Computed values

crystal & symmetry & functional & calculated band gap of the nonpolar reference structure [eV] \\
\hline
Ba$_4$Ti$_3$O$_{10}$ & Fmm2, No. 42 & r2SCAN & 2.15 \\
K$_2$SrCdSb$_2$ & Pmc2$_1$, No. 26 & r²SCAN+rVV10 & 0.17 \\